First-principles data

YNbPt6 (P4/mmm, no. 123) by r²SCAN → Y 4d projected DOS at the Fermi level (states/eV per Y atom) 0.023, Nb 4d projected DOS at the Fermi level (states/eV per Nb atom) 0.78, Pt 5d projected DOS at the Fermi level (states/eV per Pt atom) 0.068
Ca2Ni4Sn3Ge (P-4m2, no. 115) by r²SCAN → Ca 3d projected DOS at the Fermi level (states/eV per Ca atom) 0.36, Ni 3d projected DOS at the Fermi level (states/eV per Ni atom) 0.58, Sn 5s projected DOS at the Fermi level (states/eV per Sn atom) 0.038, Sn 5p projected DOS at the Fermi level (states/eV per Sn atom) 0.46, Ge 4s projected DOS at the Fermi level (states/eV per Ge atom) 0.036, Ge 4p projected DOS at the Fermi level (states/eV per Ge atom) 0.36
Ti6Fe4ZnIn (I4/mmm) by PBEsol → formation energy per atom -0.35 eV per atom
CaPdZn2Si (Imm2) by r²SCAN → NN Pd–Si separation 2.42 Å, NN Zn–Si separation 2.43 Å, NN Ca–Zn separation 3.18 Å